monoclinic Cs$_{3}$RbAg$_{2}$Bi$_{2}$ in Pm | LC-ωPBE | calculated direct gap E$_{g}$,dir 5.279 eV | shear modulus (VRH average) 6.33 GPa | E$_{Hill}$ 16.69 GPa | Poisson's ratio (Hill) 0.319 | longitudinal sound velocity v$_{l}$ (polycrystalline) 2.085 km s⁻¹ | isotropic aggregate V$_{S}$ 1.075 km s⁻¹